First-principles data

Formula & Space group & Method & Remark & Result \\
\hline
triclinic Bi4GaGe4O18As & P-1 & r²SCANh & - & unit cell volume (56 atoms) 838.3 Å³ \\
tetragonal NiCo2Mo & I-4m2 & PET-OMat-S (machine-learned potential) & - & unit cell volume 93.44 Å³; number of formula units Z 2 \\
Mn3Al2B2 & Cmmm & DFT (r2SCAN) & doubtful & unit cell volume (14 atoms) 153.0 Å³; volume per atom 10.93 Å³ \\
Fe2IrO6 & Pnnm & r²SCAN+U & - & unit cell volume (18 atoms) 200.7 Å³; volume per atom 11.15 Å³ \\
Cu3Au-type Rh3Hf & - & HSEsol & - & unit cell volume (4 atoms) 58.04 Å³ \\
Si2CN4 & Aea2 & DFT (PBEsol) & - & unit cell volume 373.9 Å³; number of atoms in the cell 28; volume per atom 13.36 Å³ \\
orthorhombic Al3AgNiRh & Amm2 & DFT (r2SCAN) & - & unit cell volume 163.4 Å³; number of formula units Z 2 \\
beta-VO5P & Pnma & DFT (r2SCAN) & - & unit cell volume (28 atoms) 328.2 Å³; volume per atom 11.72 Å³ \\